LiIrS₂ [P3̄m1]
functional: r2SCANh
total magnetic moment per formula unit: 0.00 μB